{"formula": "Na2Cu2ZrSe4", "sg": "C2/m", "xc": "r²SCAN", "copper 3d density of states at the Fermi energy per eV per copper atom": 0.054, "zirconium 4d density of states at the Fermi energy per eV per zirconium atom": 0.15, "selenium 4p density of states at the Fermi energy per eV per selenium atom": 0.049}
{"formula": "MoCr2Ir5", "sg": "Fmm2", "xc": "r²SCAN", "ΔEf [eV atom⁻¹]": -0.27}
{"formula": "CaCeF6", "sg": "Fm-3m", "xc": "r²SCAN", "Bader partial charge averaged over Ca sites [e]": 1.72, "Bader partial charge averaged over Ce sites [e]": 2.68, "Bader partial charge averaged over F sites [e]": -0.73}
{"formula": "KMn4(PO4)3", "sg": "Pnma", "xc": "r²SCAN+U", "VB1–VB2 splitting in the spin channel of the VBM [eV]": 0.02}
{"formula": "Sc2Co3Ga", "sg": "P63/mmc", "xc": "PET-OMat-S (machine-learned potential)", "bulk modulus [GPa]": 125}
{"formula": "ScRhCu2", "sg": "P3", "xc": "r²SCAN", "atomic volume [Å³ per atom]": 14.1}
{"formula": "FeSi3", "sg": "P21/m", "xc": "r²SCAN", "remark": "metallic, and in good metals electrons carry most of the heat", "ratio of bulk modulus to shear modulus": 1.46, "longitudinal sound velocity [km/s]": 8.34, "transverse speed of sound [km/s]": 4.99, "Debye sound velocity vD [km/s]": 5.52, "characteristic Debye temperature Θ [K]": 688, "minimal lattice thermal conductivity (k_min) [W/(m·K)]": 1.8}
{"formula": "TlZnSbBr6", "sg": "P312", "case": "on the lattice of TlCdSbBr6", "xc": "LDA", "hole effective mass (harmonic mean over directions) [mₑ]": 3.082}
{"formula": "Cs2PuI2Cl4", "sg": "C2/m", "xc": "HSE06", "calculated Eg^dir [eV]": 2.04}
{"formula": "TaTiCo4Mo2", "sg": "P-4m2", "xc": "PBEsol", "ΔEf [eV atom⁻¹]": 0.04}
{"formula": "CdIn4As4S", "sg": "R3m", "case": "Y on the Cd site (Y_Cd), at the allowed chemical potentials that minimize its formation energy", "xc": "r²SCAN+rVV10 with HSE06 band edges", "defect formation energy ΔHD,q (q = +1, EF = EV) [eV]": 0.77, "defect formation energy ΔHD,q (q = 0, EF = EV) [eV]": 1.24}
{"formula": "Y2ScTe2", "sg": "P4/mbm", "xc": "LDA", "density of electronic states g(E) within roughly 0.4 eV on either side of the Fermi level [states/eV per atom]": 1.009}
{"formula": "BaBiO(BO3)", "sg": "Pnma", "case": "(1 0 0)-oriented surface, outermost layer BiO3B, subsurface O", "xc": "r²SCAN", "occupied surface-state level above the bulk VBM [eV]": 0.59, "tensile surface stress τ averaged over in-plane directions [N/m]": 0.1}
{"formula": "Ca2HfPt4Ga3", "sg": "P-4m2", "xc": "r²SCAN", "N(EF) with SOC [per eV per atom]": 0.49}
{"formula": "Mg3Pd2Zn3", "sg": "Cmcm", "xc": "r²SCAN", "number of 4d electrons per palladium atom in filled states": 9.6, "EF-referenced center of mass of the occupied Pd 4d partial DOS [eV]": -3.26, "number of 3d electrons per zinc atom in filled states": 10, "EF-referenced center of mass of the occupied Zn 3d partial DOS [eV]": -7.48}
{"formula": "Bi2MnScO6", "sg": "C2/c", "xc": "r²SCAN+U", "⟨V_Bader⟩(Bi) [Å3]": 18.6, "⟨V_Bader⟩(Mn) [Å3]": 8.1, "⟨V_Bader⟩(Sc) [Å3]": 8.4, "⟨V_Bader⟩(O) [Å3]": 12.8}